Formula; Symmetry; Theory; Result
Lu6Mg3O2N2Se6F2; P-1; r2SCAN+rVV10; "volume of the conventional unit cell 368.6 Å³; number of atoms in the cell 21; volume per atom 17.55 Å³"
orthorhombic Nb4W2Si3Ge; Amm2; DFT-HSE06; "volume of the conventional unit cell 306.9 Å³; number of atoms in the cell 20"
La3Au2Si4; C2/m; DFT-PBEsol; "volume of the conventional unit cell 397.3 Å³; number of atoms in the cell 18"
c-Zr3N4; I-43d; DFT-r2SCAN; volume of the conventional unit cell (28 atoms) 311.1 Å³
TlK2InCl4; P2/m; DFT-PBEsol; "volume of the conventional unit cell (Z = 1) 248.1 Å³; volume per atom 31.01 Å³"
VClBr3; Pmn21; HSE06+D3(BJ); "volume of the conventional unit cell 317.9 Å³; number of formula units Z 2"
trigonal ordered Cs0.5K2.5As; P3m1; DFT-PBEsol; "volume of the conventional unit cell 305.8 Å³; number of atoms in the cell 8; volume per atom 38.22 Å³"
Ni3Sn; Fm-3m; DFT (LDA); "volume of the conventional unit cell (Z = 4) 194.5 Å³; volume per atom 12.15 Å³"
trigonal PbGe2C; P3m1; rev-vdW-DF2; volume of the conventional unit cell (Z = 1) 77.52 Å³
cubic HfRuSn; F-43m; DFT-r2SCAN; "volume of the conventional unit cell 251.8 Å³; number of atoms in the cell 12"
hexagonal Sc6FeSb2; P-62m; DFT-PBEsol; "volume of the conventional unit cell 189.7 Å³; number of atoms in the cell 9"
trigonal CsKTeF6; P312; DFT-PBEsol; volume of the conventional unit cell (9 atoms) 212.0 Å³
orthorhombic ordered Mg0.4Zn0.6O; Imm2; PBEsol+U; "volume of the conventional unit cell (20 atoms) 222.8 Å³; volume per atom 11.14 Å³"
TiAuTl2; P4/mmm; SCAN+rVV10; "volume of the conventional unit cell 79.36 Å³; number of atoms in the cell 4; volume per atom 19.84 Å³"
orthorhombic SrCa2MgO4; Cmmm; DFT-PBEsol; volume of the conventional unit cell (16 atoms) 212.1 Å³
orthorhombic La2MnCuSi4; Amm2; PET-OMat-S (machine-learned potential); volume of the conventional unit cell (Z = 2) 304.1 Å³
tetragonal BaPd2InGe; P4/nmm; DFT-PBEsol; "volume of the conventional unit cell 218.9 Å³; number of formula units Z 2; volume per atom 21.89 Å³"
Na4Ga4SSe7; P3m1; PBE+D3(BJ); "volume of the conventional unit cell 406.7 Å³; number of atoms in the cell 16"
zinc-blende CdS; F-43m; LAK; volume of the conventional unit cell (Z = 4) 213.1 Å³
monoclinic Cd(IO3)2; P21; DFT-r2SCAN; volume of the conventional unit cell (Z = 4) 576.0 Å³
rhombohedral Dy4MgO4Cl6; R-3m; r2SCAN+rVV10; volume of the conventional unit cell (hexagonal axes, 45 atoms) 890.1 Å³
YC; P-6m2; SOGGA11; "volume of the conventional unit cell 33.42 Å³; number of atoms in the cell 2"
orthorhombic perovskite NaZnF3; -; CHGNet 0.3.0 (machine-learned potential); "volume of the conventional unit cell 244.9 Å³; number of formula units Z 4"
NdAuSb; P63/mmc; DFT-r2SCAN; "volume of the conventional unit cell (Z = 4) 311.0 Å³; volume per atom 25.92 Å³"